Simulation summary

At the r²SCAN level, Ga0.8La0.2O0.91N0.39 on top of GaN (remark: a learned potential made the glass) shows an insulator density of 5.305 g/cm³ and an insulator's optical permittivity of 4.114. According to r²SCAN, Sc5ZrAl3 (space group P63/mcm) has a bulk modulus of 78 GPa. According to r²SCAN, CoAsTe (space group #14) has a plasma frequency of 1.23 eV, a rms Fermi velocity of 2.93 ×10⁵ m/s, a resistivity times mean free path of 103 ×10⁻¹⁶ Ω m², a lowest plasma frequency of 1.06 eV, a highest plasma frequency of 1.39 eV and a resistivity times mean free path along best axis of 90.2 ×10⁻¹⁶ Ω m². According to r²SCAN, Cu2Pd3La2 (space group #63) has an interband ε2 (0.5 eV) of 59, an interband ε2 (0.75 eV) of 51, an interband ε2 (1 eV) of 36, an interband ε2 (1.25 eV) of 21, an interband ε2 (1.5 eV) of 19 and an interband ε2 (2 eV) of 15.